Simulation summary

With DFT-HSE06, we obtain for Ga4PNAs2 (space group Pm) a cell volume of 151.6 Å³ and a number of atoms in the cell of 8. With DFT-r2SCAN, we obtain for zincblende InP a conventional cell volume (Z = 4) of 206.1 Å³. With r2SCAN+U+rVV10, we obtain for CaCuO2 (space group P4/mmm) a volume of the conventional unit cell of 46.16 Å³ and a number of atoms in the cell of 4. With PET-OMat-S (machine-learned potential), we obtain for InAl2N3 (space group P-3m1) a unit cell volume (6 atoms) of 59.54 Å³.